LaCuN (P4/nmm); DFT-HSE06; conventional cell volume (Z = 2) 103.5 Å³
NpIr2Si2 (P4/nmm); PET-OMat-S (machine-learned potential) (remark: not the ground state); conventional cell volume 168.4 Å³; number of formula units Z 2; volume per atom 16.84 Å³
Mn5Si3-type Zr5Si3; DFT (LDA); volume of the conventional unit cell 295.5 Å³; number of atoms in the cell 16; volume per atom 18.47 Å³
Mo2CrB6 (R-3m); DFT-r2SCAN; volume of the unit cell (hexagonal axes, 27 atoms) 235.2 Å³; volume per atom 8.710 Å³
MoBiO4 (Pnc2); PET-OMat-S (machine-learned potential); unit cell volume (12 atoms) 164.1 Å³; volume per atom 13.68 Å³
Cd4SeTe3 (R3m); bond-order (force field); cell volume (hexagonal axes, 24 atoms) 775.6 Å³; volume per atom 32.32 Å³
Y2ZrZn3 (C2/m); DFT-r2SCAN; cell volume V (Z = 2) 252.7 Å³; volume per atom 21.05 Å³
Ba2NBr (R-3m); DFT-PBEsol; unit cell volume (hexagonal axes, Z = 3) 344.9 Å³
Ra2CrH6 (Fm-3m); DFT-r2SCAN; cell volume V (Z = 4) 569.2 Å³
SrSnN2 (P212121); DFT-r2SCAN; cell volume V (Z = 4) 267.5 Å³
Li6Ba8Ca2NF23 (I4/mmm); DFT-r2SCAN; unit-cell volume 1110 Å³; number of formula units Z 2; volume per atom 13.88 Å³
Co3PdNi2 (Amm2); EAM (force field); cell volume (Z = 2) 141.7 Å³; volume per atom 11.81 Å³
Ra2SiO4 (Pnma); DFT-HSE06; unit cell volume 480.2 Å³; number of formula units Z 4; volume per atom 17.15 Å³
RbSnBi (Cmc21); DFT-PBEsol; unit cell volume 478.5 Å³; number of atoms in the cell 12
ZnSb2O6 (P-31m); DFT-r2SCAN; volume of the unit cell 104.7 Å³; number of atoms in the cell 9
C3H10Cl2N2Pd (Pbcm); r2SCAN+rVV10; volume of the unit cell (Z = 4) 721.4 Å³